compound	space group	functional	field gradient Vzz (B) [×10²¹ V/m²]	field gradient's asymmetry (B)	quadrupole coupling size (B) [MHz]	highest NQR line (B) [MHz]
orthorhombic Y$_{3}$BS$_{2}$	Fddd	DFT-r2SCAN	0.06	0.71	0.057	0.031